compound  space group  case  method  result
ordered Ga0.25Al0.75N  P-43m  interstitial H atom (H_i)  r2SCAN with HSE06 band edges  charge-state transition level (1+/1-) referenced to the VBM 3.07 eV; charge-state transition level (1+/1-) under the CBM 1.56 eV
Sn5Se7  P-3m1  cell parameters taken from Sn5Te7  DFT (LDA)  calculated band-gap energy 0.00 eV